First-principles data

When KLi<sub>2</sub>Cu<sub>2</sub>As<sub>2</sub> (space group #166) is calculated with r²SCAN, the formation energy relative to the convex hull is 0.0 meV atom⁻¹, the cohesive energy E<sub>c</sub> is 3.03 eV atom⁻¹, the electronic DOS g(E<sub>F</sub>) is 0.16 per eV per atom, the band-structure Sommerfeld coefficient γ<sub>band</sub> is 2.66 mJ/(mol K²) and the mass per unit volume is 4.15 g/cm^3.
We ran r²SCAN on YZr<sub>2</sub>P<sub>3</sub> (space group #71) and found that its formation energy relative to the convex hull is 44 meV atom⁻¹, its cohesive energy E<sub>c</sub> is 5.89 eV atom⁻¹, its electronic DOS g(E<sub>F</sub>) is 0.34 per eV per atom, its band-structure Sommerfeld coefficient γ<sub>band</sub> is 4.86 mJ/(mol K²) and its mass per unit volume is 5.11 g/cm^3.
We ran r²SCAN on BaIr<sub>2</sub>As<sub>2</sub> (space group #15) and found that its formation energy relative to the convex hull is 24 meV atom⁻¹, its cohesive energy E<sub>c</sub> is 5.13 eV atom⁻¹, its electronic DOS g(E<sub>F</sub>) is 0.30 per eV per atom, its band-structure Sommerfeld coefficient γ<sub>band</sub> is 3.60 mJ/(mol K²), its mass per unit volume is 10.01 g/cm^3 and its ΔE<sub>f</sub> with SOC is -0.716 eV atom⁻¹.
We ran r²SCAN on Ta<sub>2</sub>MnFeIr<sub>2</sub>Zn<sub>2</sub> (space group #115) and found that its formation energy relative to the convex hull is 54 meV atom⁻¹, its cohesive energy E<sub>c</sub> is 5.47 eV atom⁻¹, its electronic DOS g(E<sub>F</sub>) is 0.53 per eV per atom, its band-structure Sommerfeld coefficient γ<sub>band</sub> is 10.00 mJ/(mol K²), its mass per unit volume is 14.09 g/cm^3 and its ΔE<sub>f</sub> with SOC is -0.348 eV atom⁻¹.
When GaGeSb (space group #166) is calculated with r²SCAN+rVV10, the formation energy relative to the convex hull is 94 meV atom⁻¹, the cohesive energy E<sub>c</sub> is 3.34 eV atom⁻¹, the electronic DOS g(E<sub>F</sub>) is 0.06 per eV per atom, the band-structure Sommerfeld coefficient γ<sub>band</sub> is 0.42 mJ/(mol K²), the mass per unit volume is 5.50 g/cm^3 and the ΔE<sub>f</sub> with SOC is -0.044 eV atom⁻¹.
When Y<sub>2</sub>Pt<sub>5</sub>Au (space group #55) is calculated with r²SCAN, the formation energy relative to the convex hull is 0.0 meV atom⁻¹, the cohesive energy E<sub>c</sub> is 6.04 eV atom⁻¹, the electronic DOS g(E<sub>F</sub>) is 0.40 per eV per atom, the band-structure Sommerfeld coefficient γ<sub>band</sub> is 7.44 mJ/(mol K²), the mass per unit volume is 16.01 g/cm^3 and the ΔE<sub>f</sub> with SOC is -0.989 eV atom⁻¹.
We ran r²SCAN+U+rVV10 on MoOBr<sub>2</sub> (space group #71) and found that its formation energy relative to the convex hull is 63 meV atom⁻¹, its electronic DOS g(E<sub>F</sub>) is 0.11 per eV per atom, its band-structure Sommerfeld coefficient γ<sub>band</sub> is 1.04 mJ/(mol K²) and its mass per unit volume is 4.98 g/cm^3.
We ran r²SCAN on Hf5Fe4Co (space group P4/mmm) and found that its formation energy relative to the convex hull is 51 meV atom⁻¹, its cohesive energy E<sub>c</sub> is 5.71 eV atom⁻¹, its electronic DOS g(E<sub>F</sub>) is 0.37 per eV per atom, its band-structure Sommerfeld coefficient γ<sub>band</sub> is 8.8 mJ/(mol K²), its mass per unit volume is 12.57 g/cm^3 and its ΔE<sub>f</sub> with SOC is -0.198 eV atom⁻¹.
We ran r²SCAN on CaEuAu<sub>2</sub>In<sub>4</sub> (space group #38) and found that its formation energy relative to the convex hull is 1 meV atom⁻¹, its cohesive energy E<sub>c</sub> is 3.23 eV atom⁻¹, its electronic DOS g(E<sub>F</sub>) is 0.37 per eV per atom, its band-structure Sommerfeld coefficient γ<sub>band</sub> is 7.04 mJ/(mol K²), its mass per unit volume is 9.01 g/cm^3 and its ΔE<sub>f</sub> with SOC is -0.662 eV atom⁻¹.
We ran r²SCAN on Rh<sub>3</sub>Zn<sub>2</sub>Ga (space group #65) and found that its formation energy relative to the convex hull is 1 meV atom⁻¹, its cohesive energy E<sub>c</sub> is 4.29 eV atom⁻¹, its electronic DOS g(E<sub>F</sub>) is 0.32 per eV per atom, its band-structure Sommerfeld coefficient γ<sub>band</sub> is 4.56 mJ/(mol K²) and its mass per unit volume is 10.57 g/cm^3.
We ran r²SCAN on La<sub>2</sub>Ga<sub>7</sub>Al (space group #115) and found that its formation energy relative to the convex hull is 15 meV atom⁻¹, its cohesive energy E<sub>c</sub> is 3.68 eV atom⁻¹, its electronic DOS g(E<sub>F</sub>) is 0.36 per eV per atom, its band-structure Sommerfeld coefficient γ<sub>band</sub> is 8.6 mJ/(mol K²) and its mass per unit volume is 6.45 g/cm^3.
When Ag2Au3 (space group C2/m) is calculated with r²SCAN, the formation energy relative to the convex hull is 10 meV atom⁻¹, the cohesive energy E<sub>c</sub> is 3.26 eV atom⁻¹, the electronic DOS g(E<sub>F</sub>) is 0.24 per eV per atom, the band-structure Sommerfeld coefficient γ<sub>band</sub> is 2.90 mJ/(mol K²), the mass per unit volume is 15.38 g/cm^3 and the ΔE<sub>f</sub> with SOC is -0.059 eV atom⁻¹.
When La2AlGe3 (space group Imm2) is calculated with r²SCAN, the formation energy relative to the convex hull is 23 meV atom⁻¹, the cohesive energy E<sub>c</sub> is 4.61 eV atom⁻¹, the electronic DOS g(E<sub>F</sub>) is 0.40 per eV per atom, the band-structure Sommerfeld coefficient γ<sub>band</sub> is 5.64 mJ/(mol K²) and the mass per unit volume is 6.04 g/cm^3.
When Rh<sub>4</sub>IrIn<sub>5</sub> (space group #123) is calculated with r²SCAN, the formation energy relative to the convex hull is 16 meV atom⁻¹, the cohesive energy E<sub>c</sub> is 4.53 eV atom⁻¹, the electronic DOS g(E<sub>F</sub>) is 0.30 per eV per atom, the band-structure Sommerfeld coefficient γ<sub>band</sub> is 7.2 mJ/(mol K²), the mass per unit volume is 11.85 g/cm^3 and the ΔE<sub>f</sub> with SOC is -0.440 eV atom⁻¹.
When SrCa3Pt2 (space group Pmc21) is calculated with r²SCAN, the formation energy relative to the convex hull is 11 meV atom⁻¹, the cohesive energy E<sub>c</sub> is 4.02 eV atom⁻¹, the electronic DOS g(E<sub>F</sub>) is 0.32 per eV per atom, the band-structure Sommerfeld coefficient γ<sub>band</sub> is 4.56 mJ/(mol K²), the mass per unit volume is 6.10 g/cm^3 and the ΔE<sub>f</sub> with SOC is -0.752 eV atom⁻¹.
When Sr<sub>3</sub>Pd<sub>4</sub>Zn<sub>4</sub> (space group #217) is calculated with r²SCAN, the formation energy relative to the convex hull is 49 meV atom⁻¹, the cohesive energy E<sub>c</sub> is 3.06 eV atom⁻¹, the electronic DOS g(E<sub>F</sub>) is 0.60 per eV per atom, the band-structure Sommerfeld coefficient γ<sub>band</sub> is 15.5 mJ/(mol K²) and the mass per unit volume is 6.52 g/cm^3.
When Hf5Ge4 (space group P63/mcm) is calculated with r²SCAN, the formation energy relative to the convex hull is 28 meV atom⁻¹, the cohesive energy E<sub>c</sub> is 5.99 eV atom⁻¹, the electronic DOS g(E<sub>F</sub>) is 0.36 per eV per atom, the band-structure Sommerfeld coefficient γ<sub>band</sub> is 7.56 mJ/(mol K²), the mass per unit volume is 11.9 g/cm^3 and the ΔE<sub>f</sub> with SOC is -0.735 eV atom⁻¹.
When CrZn<sub>7</sub> (space group #225) is calculated with r²SCAN, the formation energy relative to the convex hull is 41 meV atom⁻¹, the cohesive energy E<sub>c</sub> is 1.73 eV atom⁻¹, the electronic DOS g(E<sub>F</sub>) is 0.28 per eV per atom, the band-structure Sommerfeld coefficient γ<sub>band</sub> is 5.36 mJ/(mol K²) and the mass per unit volume is 7.48 g/cm^3.
We ran r²SCAN+rVV10 on BaCuBi (space group P-6m2) and found that its formation energy relative to the convex hull is 77 meV atom⁻¹, its cohesive energy E<sub>c</sub> is 3.63 eV atom⁻¹, its electronic DOS g(E<sub>F</sub>) is 0.09 per eV per atom, its band-structure Sommerfeld coefficient γ<sub>band</sub> is 0.60 mJ/(mol K²), its mass per unit volume is 7.48 g/cm^3 and its ΔE<sub>f</sub> with SOC is -0.639 eV atom⁻¹.
When V<sub>3</sub>MoS<sub>6</sub> (space group #182) is calculated with r²SCAN, the formation energy relative to the convex hull is 183 meV atom⁻¹, the cohesive energy E<sub>c</sub> is 4.76 eV atom⁻¹, the electronic DOS g(E<sub>F</sub>) is 0.03 per eV per atom, the band-structure Sommerfeld coefficient γ<sub>band</sub> is 0.7 mJ/(mol K²) and the mass per unit volume is 4.52 g/cm^3.
When TiTa3Ga2C2 (space group P3m1) is calculated with r²SCAN, the formation energy relative to the convex hull is 10 meV atom⁻¹, the cohesive energy E<sub>c</sub> is 6.86 eV atom⁻¹, the electronic DOS g(E<sub>F</sub>) is 0.36 per eV per atom, the band-structure Sommerfeld coefficient γ<sub>band</sub> is 6.88 mJ/(mol K²), the mass per unit volume is 11.18 g/cm^3 and the ΔE<sub>f</sub> with SOC is -0.674 eV atom⁻¹.
When LaMn<sub>6</sub>GaGe<sub>5</sub> (space group #38) is calculated with r²SCAN, the formation energy relative to the convex hull is 100 meV atom⁻¹, the cohesive energy E<sub>c</sub> is 3.76 eV atom⁻¹, the electronic DOS g(E<sub>F</sub>) is 0.35 per eV per atom, the band-structure Sommerfeld coefficient γ<sub>band</sub> is 10.7 mJ/(mol K²) and the mass per unit volume is 6.95 g/cm^3.
When Ca<sub>2</sub>MgAg<sub>4</sub>Al<sub>3</sub> (space group #115) is calculated with r²SCAN, the formation energy relative to the convex hull is 63 meV atom⁻¹, the cohesive energy E<sub>c</sub> is 3.05 eV atom⁻¹, the electronic DOS g(E<sub>F</sub>) is 0.47 per eV per atom, the band-structure Sommerfeld coefficient γ<sub>band</sub> is 11.1 mJ/(mol K²) and the mass per unit volume is 4.80 g/cm^3.
When Rb<sub>3</sub>MgF<sub>6</sub> (space group #87) is calculated with r²SCAN, the formation energy relative to the convex hull is 99 meV atom⁻¹, the cohesive energy E<sub>c</sub> is 3.79 eV atom⁻¹, the electronic DOS g(E<sub>F</sub>) is 1.21 per eV per atom, the band-structure Sommerfeld coefficient γ<sub>band</sub> is 28.5 mJ/(mol K²) and the mass per unit volume is 3.55 g/cm^3.